Simulation summary

PdTl2I4Cl2 [#7] was studied in r²SCAN+rVV10, where its net magnetic moment μ equals 0.00 μ_B/atom. Within r2SCAN, D019 GaMn3 [#194] is found to have a net magnetic moment μ of 0.96 μ_B/atom. As measured, GaMn3 (P63/mmc) has a saturation moment per atom of 0.015 μB (Ni3Sn type (D0_19), 0 K, from saturation magnetization). Within r2SCAN, LaBiAl2O6 [Pmc21] is found to have a net magnetic moment μ of 0.00 μ_B/atom. Within rev-vdW-DF2, Sn3Tl2Se3Cl2 [#44] is found to have a net magnetic moment μ of 0.00 μ_B/atom. Within r²SCAN+rVV10, Cs2S3O6 [#15] is found to have a net magnetic moment μ of 0.00 μ_B/atom. Within r²SCAN+rVV10, Bi3Sr11N3Te2 [#123] is found to have a net magnetic moment μ of 0.00 μ_B/atom. Rh2O3(II)-type indium oxide was studied in r2SCAN, where its net magnetic moment μ equals 0.00 μ_B/atom. MoWC [#29] was studied in r2SCAN, where its net magnetic moment μ equals 0.00 μ_B/atom. Within r2SCAN, ScNb3Ru4 [R-3m] is found to have a net magnetic moment μ of 0.06 μ_B/atom. spinel Rh2MgO4 was studied in r²SCAN+rVV10, where its net magnetic moment μ equals 0.00 μ_B/atom. Within r2SCAN, Al2NiMo2B2 [#65] is found to have a net magnetic moment μ of 0.00 μ_B/atom. Within HSEsol, Tl3NaTe4 [#97] is found to have a net magnetic moment μ of 0.00 μ_B/atom. CoNiO2 [#166] was studied in HSE06, where its net magnetic moment μ equals 0.25 μ_B/atom. Sr2Be2RuO7 [P-421m] was studied in r2SCAN, where its net magnetic moment μ equals 0.00 μ_B/atom. Within PBEsol, TlPtPa [#216] is found to have a net magnetic moment μ of 0.00 μ_B/atom. Within r2SCAN, Mo5Zn2Mg2N9 [#160] is found to have a net magnetic moment μ of 0.00 μ_B/atom. Be7Ni16W6 [#225] was studied in r2SCAN, where its net magnetic moment μ equals 0.00 μ_B/atom. nickel(II) sulfide [#131] was studied in r2SCAN, where its net magnetic moment μ equals 0.00 μ_B/atom. niter (potassium nitrate) was studied in r2SCAN, where its net magnetic moment μ equals 0.00 μ_B/atom. TiRb2NF3 [#44] was studied in r2SCAN, where its net magnetic moment μ equals 0.00 μ_B/atom. Within r²SCAN+rVV10, ZnBa2Cl6 [#139] is found to have a net magnetic moment μ of 0.00 μ_B/atom. MoNbPb2S4 [#187] was studied in vdW-DF3-opt2, where its net magnetic moment μ equals 0.00 μ_B/atom. WSCl4 [P-1] was studied in PBE, where its net magnetic moment μ equals 0.00 μ_B/atom. Rb2SeBr2F4 [I4/mmm] was studied in r²SCAN+rVV10, where its net magnetic moment μ equals 0.00 μ_B/atom.